Simulation summary

| Formula | Theory | Result |
|---|---|---|
| bilayer with PtSSe on top of In2Se3-tet | HSE06 with r²SCAN's spin-orbit shift | computed energy gap of In2Se3-tet 1.50 eV; computed energy gap of PtSSe 2.11 eV |
| bilayer with MoSe2 on top of SiH | HSE06 with r²SCAN's spin-orbit shift | computed energy gap of SiH 2.91 eV; computed energy gap of MoSe2 1.79 eV |
| bilayer with PtS2 on top of WSi2N4 | HSE06 with r²SCAN's spin-orbit shift | computed energy gap of WSi2N4 2.73 eV; computed energy gap of PtS2 2.62 eV |
| PdSe2 on WSeTe | HSE06 with r²SCAN's spin-orbit shift | computed energy gap of WSeTe 1.49 eV; computed energy gap of PdSe2 2.25 eV |
| BiTeCl on SnS2 | HSE06 with r²SCAN's spin-orbit shift | computed energy gap of SnS2 2.46 eV |
| bilayer with SnO on top of SnSe2 | HSE06 with r²SCAN's spin-orbit shift | computed energy gap of SnSe2 1.45 eV; computed energy gap of SnO 3.96 eV |
| bilayer with PbI2 on top of SiH | HSE06 with r²SCAN's spin-orbit shift | computed energy gap of SiH 2.91 eV; computed energy gap of PbI2 2.54 eV |